Computed values

DFT (r2SCAN) predicts that the Sr-Pt-Au compound Sr5Pt2Au2 in Cmce has an energy above hull of 12 meV/atom, a cohesive energy of 3.82 eV/atom, a states at Fermi level of 0.43 per eV per atom, an unenhanced Sommerfeld coefficient of 9.09 mJ/(mol K²), a density of 7.62 g/cm³ and a formation energy with spin-orbit coupling of -0.769 eV/atom.
r2SCAN+rVV10 predicts that BaB2Se4 in Cc has a vibrational entropy (50 K) of 38.5 J/(mol K), a vibrational entropy (100 K) of 91.0 J/(mol K), a vibrational entropy (200 K) of 168.7 J/(mol K), a vibrational entropy (298 K) of 223.3 J/(mol K), a vibrational entropy (600 K) of 333.2 J/(mol K) and a vibrational entropy (1000 K) of 418.6 J/(mol K).
r2SCAN, harmonic, at constant volume gives RaCa2O3 in P-3m1 a harmonic heat capacity at 298 K by r2SCAN of 133.2 J/(mol K).
DFT (r2SCAN) predicts that mertieite-II (Pd8Sb3) has an energy above hull of 0.0 meV/atom, a cohesive energy of 4.13 eV/atom, a states at Fermi level of 0.35 per eV per atom, an unenhanced Sommerfeld coefficient of 9.0 mJ/(mol K²), a density of 10.98 g/cm³ and a formation energy with spin-orbit coupling of -0.441 eV/atom.
DFT (r2SCAN) predicts that the Zr-Cr-Mn compound Zr2Cr2Mn15 in Cm has an energy above hull of 88 meV/atom, a cohesive energy of 3.48 eV/atom, a states at Fermi level of 0.49 per eV per atom, an unenhanced Sommerfeld coefficient of 21.8 mJ/(mol K²) and a density of 6.32 g/cm³.
DFT (r2SCAN) predicts that the Zr-Zn-In compound Zr3ZnIn2 in P4/mmm has an energy above hull of 22 meV/atom, a cohesive energy of 4.27 eV/atom, a states at Fermi level of 0.59 per eV per atom, an unenhanced Sommerfeld coefficient of 8.40 mJ/(mol K²) and a density of 7.60 g/cm³.
DFT (r2SCAN) predicts that the La-Co-In compound La6Co2In in C2/m has an energy above hull of 65 meV/atom, a cohesive energy of 4.09 eV/atom, a states at Fermi level of 0.67 per eV per atom, an unenhanced Sommerfeld coefficient of 14.22 mJ/(mol K²) and a density of 6.91 g/cm³.
DFT (r2SCAN) gives Cu4FeS4 (copper iron sulfide) in I-42m an energy above hull of 3 meV/atom, a cohesive energy of 3.95 eV/atom, a states at Fermi level of 0.30 per eV per atom, an unenhanced Sommerfeld coefficient of 6.48 mJ/(mol K²) and a density of 4.86 g/cm³.
r2SCAN+rVV10 predicts that non-crystalline 45.7La2O3·45HfO2·9.3Al2O3 (remark: a learned potential made the glass) has a vibrational entropy at 300 K of 2.80 k_B per atom and a zero-point energy of 58.8 meV/atom.
r2SCAN+rVV10 predicts that non-crystalline Si32C38H30 (at.%, 2.002 g/cc) (remark: a learned potential made the glass) has a vibrational entropy at 300 K of 1.048 k_B per atom and a zero-point energy of 153 meV/atom.
PBEsol+DMFT gives Co2HfSiGe in P4/mmm (2 + 2 superlattice) an electronic heat capacity coefficient γ of 8.490 mJ/(mol K²).
DFT (r2SCAN) gives CaAu4Sb2 (calcium gold antimonide) in Pnma an energy above hull of 76 meV/atom, a cohesive energy of 3.32 eV/atom, a states at Fermi level of 0.37 per eV per atom, an unenhanced Sommerfeld coefficient of 6.16 mJ/(mol K²), a density of 11.34 g/cm³ and a formation energy with spin-orbit coupling of -0.330 eV/atom.
PBEsol+DMFT predicts that Hf2VS6 (hafnium vanadium sulfide) in R-3 has an electronic heat capacity coefficient γ of 46.386 mJ/(mol K²).
DFT (r2SCAN) gives Nb6VCr in I4/mmm an energy above hull of 89 meV/atom, a cohesive energy of 5.77 eV/atom, a states at Fermi level of 1.12 per eV per atom, an unenhanced Sommerfeld coefficient of 21.12 mJ/(mol K²) and a density of 8.12 g/cm³.
DFT (r2SCAN) predicts that Cu3Sb in which iron replaces 2 of 18 copper atoms has a volume change on forming from the elements of -12.02 %, a heat of formation of 0.1286 eV/atom and an energy above competing phases of 0.1286 eV/atom.
DFT (r2SCAN) gives the La-Co-Sn compound La3CoSn2 in Pnma an energy above hull of 81 meV/atom, a cohesive energy of 4.49 eV/atom, a states at Fermi level of 0.51 per eV per atom, an unenhanced Sommerfeld coefficient of 7.26 mJ/(mol K²), a density of 6.56 g/cm³ and a formation energy with spin-orbit coupling of -0.656 eV/atom.
r2SCAN+U gives YNi4Au3O12 (yttrium nickel gold oxide) in Im-3 an energy above hull of 0.0 meV/atom, a states at Fermi level of 0.17 per eV per atom, an unenhanced Sommerfeld coefficient of 8.0 mJ/(mol K²), a density of 9.01 g/cm³ and a formation energy with spin-orbit coupling of -1.135 eV/atom.
DFT (PBEsol) predicts that InAlPBi in P2221 has a lowest optical phonon at the zone centre (negative if imaginary) of 33.74 cm⁻¹, a mean linear thermal expansion coefficient at 300 K of 3.833 10⁻⁶/K, a mean Grüneisen parameter at 300 K of 0.448, a heat capacity at constant pressure at 300 K of 92.20 J/(mol K) and an entropy at 298.15 K of 146.60 J/(mol K).
r2SCAN, quasi-harmonic to first order, at constant pressure, with the electrons' part, if any gives CrZrV2O6 (chromium zirconium vanadium oxide) in R3 a heat capacity at constant pressure at 300 K by r2SCAN of 191 J/(mol K).
DFT (r2SCAN) predicts that LiLa2ThS5 (lithium lanthanum thorium sulfide) in Cmc21 has an energy above hull of 60 meV/atom, a cohesive energy of 5.58 eV/atom, a states at Fermi level of 0.19 per eV per atom, an unenhanced Sommerfeld coefficient of 3.96 mJ/(mol K²), a density of 5.39 g/cm³ and a formation energy with spin-orbit coupling of -2.229 eV/atom.
PET-OMAD-S (machine-learned potential) predicts that In4PAs2Sb in R3m has a lowest optical phonon at the zone centre (negative if imaginary) of 31.11 cm⁻¹, a mean linear thermal expansion coefficient at 300 K of 5.134 10⁻⁶/K, a mean Grüneisen parameter at 300 K of 0.589, a heat capacity at constant pressure at 300 K of 189.84 J/(mol K) and an entropy at 298.15 K of 310.56 J/(mol K).
PBEsol+DMFT predicts that LaCuO3 (lanthanum copper oxide) in R-3c has an electronic heat capacity coefficient γ of 3.680 mJ/(mol K²).
PBEsol+DMFT gives Zr2MoGe2Si4 in C2 (at 6 GPa) an electronic heat capacity coefficient γ of 5.247 mJ/(mol K²).
DFT (r2SCAN) gives the Dy-Pt-Sn compound DyPtSn in P-62m (remark: 4f levels left out) an energy above hull of 0.0 meV/atom, a states at Fermi level of 0.29 per eV per atom, an unenhanced Sommerfeld coefficient of 2.01 mJ/(mol K²), a density of 12.27 g/cm³ and a formation energy with spin-orbit coupling of -1.182 eV/atom.
DFT (r2SCAN) predicts that amorphous Ti59Zr24Co17 (remark: a learned potential made the glass) has a vibrational entropy at 300 K of 4.09 k_B per atom and a zero-point energy of 30.7 meV/atom.
r2SCAN+rVV10 predicts that La2Y2S3 (lanthanum yttrium sulfide) in C2/m has an energy above hull of 47 meV/atom, a cohesive energy of 5.79 eV/atom, a states at Fermi level of 0.54 per eV per atom, an unenhanced Sommerfeld coefficient of 8.96 mJ/(mol K²) and a density of 5.06 g/cm³.
DFT (r2SCAN) predicts that Sc2FeRu5B2 (scandium iron ruthenium boride) in P4/mbm has an energy above hull of 0.0 meV/atom, a cohesive energy of 6.17 eV/atom, a states at Fermi level of 0.68 per eV per atom, an unenhanced Sommerfeld coefficient of 16.0 mJ/(mol K²) and a density of 8.66 g/cm³.
DFT (r2SCAN) gives CuAu5Zn4 in P4/mmm an energy above hull of 9 meV/atom, a cohesive energy of 2.88 eV/atom, a states at Fermi level of 0.25 per eV per atom, an unenhanced Sommerfeld coefficient of 5.9 mJ/(mol K²), a density of 14.15 g/cm³ and a formation energy with spin-orbit coupling of -0.199 eV/atom.
PBEsol+DMFT predicts that tetragonal CrB in I41/amd has an electronic heat capacity coefficient γ of 2.920 mJ/(mol K²).
PBEsol+DMFT predicts that VCrGaC in P63mc has an electronic heat capacity coefficient γ of 8.764 mJ/(mol K²).
DFT (r2SCAN) predicts that the Ca-La-Ga compound CaLaGa2 in Amm2 has an energy above hull of 22 meV/atom, a cohesive energy of 3.54 eV/atom, a states at Fermi level of 0.69 per eV per atom, an unenhanced Sommerfeld coefficient of 6.52 mJ/(mol K²) and a density of 4.85 g/cm³.
DFT (r2SCAN) predicts that Pb2(SeO4)F2 in C2/c has a vibrational entropy (50 K) of 43.2 J/(mol K), a vibrational entropy (100 K) of 105.3 J/(mol K), a vibrational entropy (200 K) of 202.5 J/(mol K), a vibrational entropy (298 K) of 271.8 J/(mol K), a vibrational entropy (600 K) of 411.3 J/(mol K) and a vibrational entropy (1000 K) of 521.1 J/(mol K).